At the r²SCAN level, ScPd$_{2}$Sb (space group Fm$\bar{3}$m, No. 225) shows a mass per unit volume of 8.898 g/cm^3, an average nearest-neighbor distance of 2.844 Å, a lattice constant a of 6.568 Å and a mean distance d$_{avg}$ of the 8 nearest atoms from the Sc site of 2.844 Å.